Within PBEsol, Mg$_{7}$Sr$_{6}$Na$_{5}$ (P-3m1) is found to have a mean linear thermal expansion at 300 K in the full quasi-harmonic approximation by PBEsol of 33.9 10⁻⁶/K and a share of the positive part of the expansion at 300 K that modes with a negative Grüneisen parameter cancel, by PBEsol of 0.00 %.